1. La2TeI2 (R-3m): optB86b-vdW ionisation energy of a free-standing layer 3.93 eV, vacuum level offset ΔE_vac between the two sides of an isolated layer 0.00 eV, calculated Eg(monolayer) − Eg(bulk) 0.00 eV, net magnetic moment per unit area of a freestanding monolayer 0 μB per nm², exfoliation energy (E_exf) 15.7 meV Å⁻²
2. Tb2O2BrCl (P4/nmm, no. 129): rev-vdW-DF2 (remark: 4f levels left out) ionisation energy of a free-standing layer 7.45 eV, calculated smallest direct bandgap minus fundamental bandgap of an isolated layer 0.00 eV, calculated Eg(monolayer) − Eg(bulk) 0.15 eV, vacuum level offset ΔE_vac between the two sides of an isolated layer 0.00 eV